Calculated properties

[PBEsol] Ag3Cu (P63/mmc): unit cell volume (Z = 2) = 123.4 Å³